DFT results

Ca2MnRuO6 (P21/c) by r2SCAN+U => local magnetic moment on Mn 3.18 Bohr magnetons, local magnetic moment on Ru -1.36 Bohr magnetons